First-principles data

r²SCAN+rVV10 predicts that Ba3CaTe4 (space group P2/c) has an EFG tensor eigenvalue V$_{zz}$ for Ca of -0.23 ×10²¹ V/m², an EFG asymmetry parameter η at the Ca site of 0.16, a Ca NQCC (absolute value) of 0.231 MHz and a highest ν$_{NQR}$(Ca) of 0.049 MHz.
r2SCAN gives BaPdTeO6 (space group P312) an EFG tensor eigenvalue V$_{zz}$ for O of -12.5 ×10²¹ V/m², an EFG asymmetry parameter η at the O site of 0.67, an O NQCC (absolute value) of 7.75 MHz and a highest ν$_{NQR}$(O) of 2.17 MHz.
r²SCAN+rVV10 predicts that RbLuPo$_2$ (space group R$\bar{3}$m, rhombohedral) has an EFG tensor eigenvalue V$_{zz}$ for Rb of -3.31 ×10²¹ V/m², an EFG asymmetry parameter η at the Rb site of 0.00, a Rb NQCC (absolute value) of 10.7 MHz, a highest ν$_{NQR}$(Rb) of 5.34 MHz, an EFG tensor eigenvalue V$_{zz}$ for Lu of -0.31 ×10²¹ V/m² and an EFG asymmetry parameter η at the Lu site of 0.00.
r2SCAN predicts that Sc$_2$MgPt$_4$Al (space group P4/mmm, tetragonal) has an EFG tensor eigenvalue V$_{zz}$ for Mg of 0.71 ×10²¹ V/m², an EFG asymmetry parameter η at the Mg site of 0.00, a Mg NQCC (absolute value) of 3.40 MHz, a highest ν$_{NQR}$(Mg) of 1.02 MHz, an EFG tensor eigenvalue V$_{zz}$ for Al of -0.18 ×10²¹ V/m² and an EFG asymmetry parameter η at the Al site of 0.00.
r2SCAN predicts that Pb$_3$O(OH)$_2$I$_2$ (space group C2/m, monoclinic) has an EFG tensor eigenvalue V$_{zz}$ for H of 4.48 ×10²¹ V/m², an EFG asymmetry parameter η at the H site of 0.02, a H NQCC (absolute value) of 0.310 MHz and a highest ν$_{NQR}$(H) of 0.234 MHz.
r²SCAN+rVV10 predicts that CsLiCeCl$_6$ (space group P$\bar{3}$1c, trigonal) has an EFG tensor eigenvalue V$_{zz}$ for Cs of -5.75 ×10²¹ V/m², an EFG asymmetry parameter η at the Cs site of 0.00, a Cs NQCC (absolute value) of 0.477 MHz, a highest ν$_{NQR}$(Cs) of 0.102 MHz, an EFG tensor eigenvalue V$_{zz}$ for Li of -0.015 ×10²¹ V/m² and an EFG asymmetry parameter η at the Li site of 0.00.
r2SCAN predicts that YCoZn$_2$ (space group Cmcm, orthorhombic) has an EFG tensor eigenvalue V$_{zz}$ for Y of 4.00 ×10²¹ V/m², an EFG asymmetry parameter η at the Y site of 0.45, an EFG tensor eigenvalue V$_{zz}$ for Co of 2.35 ×10²¹ V/m², an EFG asymmetry parameter η at the Co site of 0.86, a Co NQCC (absolute value) of 23.8 MHz and a highest ν$_{NQR}$(Co) of 4.70 MHz.
r2SCAN predicts that Y$_4$PtAsS$_2$ (space group P2/m, monoclinic) has an EFG tensor eigenvalue V$_{zz}$ for As of -1.88 ×10²¹ V/m², an EFG asymmetry parameter η at the As site of 0.59, an As NQCC (absolute value) of 14.2 MHz and a highest ν$_{NQR}$(As) of 7.48 MHz.
r2SCAN gives laurionite (lead hydroxychloride) an EFG tensor eigenvalue V$_{zz}$ for Pb of 17.2 ×10²¹ V/m², an EFG asymmetry parameter η at the Pb site of 0.63, an EFG tensor eigenvalue V$_{zz}$ for O of 10.4 ×10²¹ V/m², an EFG asymmetry parameter η at the O site of 0.04, an O NQCC (absolute value) of 6.46 MHz and a highest ν$_{NQR}$(O) of 1.94 MHz.
r2SCAN gives Na$_2$CaGe$_6$O$_{14}$ (space group C2, monoclinic) an EFG tensor eigenvalue V$_{zz}$ for Na of 0.71 ×10²¹ V/m², an EFG asymmetry parameter η at the Na site of 0.73, a Na NQCC (absolute value) of 1.78 MHz, a highest ν$_{NQR}$(Na) of 0.969 MHz, an EFG tensor eigenvalue V$_{zz}$ for Ca of 3.56 ×10²¹ V/m² and an EFG asymmetry parameter η at the Ca site of 0.65.
r2SCAN predicts that EuReH$_9$ (space group Cmcm, orthorhombic) has an EFG tensor eigenvalue V$_{zz}$ for Eu of -5.12 ×10²¹ V/m², an EFG asymmetry parameter η at the Eu site of 0.66, a Eu NQCC (absolute value) of 112 MHz, a highest ν$_{NQR}$(Eu) of 31.3 MHz, an EFG tensor eigenvalue V$_{zz}$ for Re of -2.14 ×10²¹ V/m² and an EFG asymmetry parameter η at the Re site of 0.37.
r²SCAN+rVV10 predicts that Ce$_2$SnAt$_2$ (space group R$\bar{3}$m, rhombohedral) has an EFG tensor eigenvalue V$_{zz}$ for Sn of -0.25 ×10²¹ V/m², an EFG asymmetry parameter η at the Sn site of 0.71, an EFG tensor eigenvalue V$_{zz}$ for At of 0.34 ×10²¹ V/m² and an EFG asymmetry parameter η at the At site of 0.01.